{"compound": "RbY3F10", "space_group": "Fm-3m", "method": "r²SCAN shifted to the HSE06 gap", "onset of direct absorption at 10 per μm [eV]": 9.78, "direct absorption at 589 nm [per μm]": 0.00, "efficiency of an ideal solar cell 0.5 μm thick by direct absorption [%]": 0.0}